DFT results

TaPd₂ in Immm by PET-OMat-S (machine-learned potential) -> lowest optical-branch frequency at the BZ center (negative for an imaginary mode) 116.6 cm⁻¹
Cu2S in Pn-3m by HSE06 -> lowest optical-branch frequency at the BZ center (negative for an imaginary mode) 39.30 cm⁻¹
CuInSSe in I2₁2₁2₁ by CHGNet 0.3.0 (machine-learned potential) -> lowest optical-branch frequency at the BZ center (negative for an imaginary mode) 31.50 cm⁻¹
InGa₂AlAs₄ in Amm2, uniaxial strain ∥ [100]: -2% by PBEsol -> lowest optical-branch frequency at the BZ center (negative for an imaginary mode) 41.44 cm⁻¹
ordered Ta₁.₅Nb₀.₅Mo in P4/mmm by r2SCAN -> lowest optical-branch frequency at the BZ center (negative for an imaginary mode) 52.76 cm⁻¹
ZrTiMo in I4mm by PBEsol -> lowest optical-branch frequency at the BZ center (negative for an imaginary mode) 117.3 cm⁻¹
PdAl2 in Fm-3m, +1.2% biaxial strain in the (001) plane by optPBE-vdW -> lowest optical-branch frequency at the BZ center (negative for an imaginary mode) 222.3 cm⁻¹
Cd4SSe2Te in C2/m by PET-OMAD-S (machine-learned potential) -> lowest optical-branch frequency at the BZ center (negative for an imaginary mode) 32.85 cm⁻¹
Mg5Zn2O7 in I4/mmm by PBEsol -> lowest optical-branch frequency at the BZ center (negative for an imaginary mode) 92.38 cm⁻¹, ⟨ε∞⟩ 3.738, isotropic average of the lattice thermal conductivity tensor at 300 K 16.66 W m⁻¹ K⁻¹, κL (⊥ c, 300 K) 18.87 W m⁻¹ K⁻¹, mean phonon thermal conductivity κph at 300 K, excluding phonon-isotope scattering 17.14 W m⁻¹ K⁻¹, zero-frequency electronic refractive index (directional average) 1.933
C40 CrSi2 in P6222 by HSE06 -> lowest optical-branch frequency at the BZ center (negative for an imaginary mode) 220.4 cm⁻¹
TaNbSiC3 in P3m1 by HISS -> lowest optical-branch frequency at the BZ center (negative for an imaginary mode) 86.19 cm⁻¹
YbNi2Si2 in I4/mmm, +1.5% biaxial strain in the (100) plane by PBEsol -> lowest optical-branch frequency at the BZ center (negative for an imaginary mode) 127.5 cm⁻¹
Mg3Nd in Fm-3m by LDA+U -> lowest optical-branch frequency at the BZ center (negative for an imaginary mode) 157.3 cm⁻¹
Ag₂Zn in I4/mmm, under biaxial strain of +2.4% in the (100) plane by optB88-vdW (remark: doubtful: the differences between the cells may be largely numerical noise or rounding) -> lowest optical-branch frequency at the BZ center (negative for an imaginary mode) 69.13 cm⁻¹
Cu₂Al₂S₃Te in C2 by PBEsol -> lowest optical-branch frequency at the BZ center (negative for an imaginary mode) 69.41 cm⁻¹
MgCdPt₂In₂ in P4̄m2 by HSE06 -> lowest optical-branch frequency at the BZ center (negative for an imaginary mode) 74.35 cm⁻¹
NiIr₃ in Pm3̄m by MACE-MPA-0 (machine-learned potential) -> lowest optical-branch frequency at the BZ center (negative for an imaginary mode) 98.98 cm⁻¹
B5P3AsSb in R3m by r2SCAN -> lowest optical-branch frequency at the BZ center (negative for an imaginary mode) 95.12 cm⁻¹
RhNiCu3Al5 in P4mm by PBEsol -> lowest optical-branch frequency at the BZ center (negative for an imaginary mode) 81.57 cm⁻¹
VHfS₃Se in P3m1 by r²SCAN+D3(BJ) -> lowest optical-branch frequency at the BZ center (negative for an imaginary mode) 23.83 cm⁻¹
BaY2O4 in Cmcm by r2SCAN -> lowest optical-branch frequency at the BZ center (negative for an imaginary mode) 58.79 cm⁻¹, isotropic average of the lattice thermal conductivity tensor at 300 K 7.151 W m⁻¹ K⁻¹, mean phonon thermal conductivity κph at 300 K, excluding phonon-isotope scattering 7.172 W m⁻¹ K⁻¹; vs lab value: BaY2O4 (orthorhombic, Pnma): thermal conductivity 3.1 W/(m K) (298 K)
Pb₄ZnS₄Se in R3m by r2SCAN -> lowest optical-branch frequency at the BZ center (negative for an imaginary mode) -39.30 cm⁻¹
TiRh₅ in Cmmm by r2SCAN -> lowest optical-branch frequency at the BZ center (negative for an imaginary mode) 135.5 cm⁻¹
YNi₂Al in P4/mmm by PBEsol -> lowest optical-branch frequency at the BZ center (negative for an imaginary mode) 129.5 cm⁻¹